## bromellite (BeO), complex formed by a boron-for-beryllium substitution and a lithium-for-beryllium substitution
HSE results
remark: B_Be–Li_Be(-6) can rearrange into a lower defect; some electrons of B_Be–Li_Be(-6) may be the host's own; B_Be–Li_Be(-6) may not be converged; B_Be(-4) can rearrange into a lower defect; B_Be(-4) may not be converged
complex binding energy for Fermi level at the conduction band minimum (energy cost of separating the pair): -1.93 eV